{"formula": "largely disordered HfNi on amorphous Al2O3 with 2 O/nm² between them", "xc": "r2SCAN with HSE06 band edges", "remark": "a learned potential made the glass; doubtful", "hole barrier [eV]": 4.567}
{"formula": "Fe4Pd4Pt5", "sg": "I4/m", "xc": "GGA-PBEsol", "volume [Å³ per atom]": 14.0}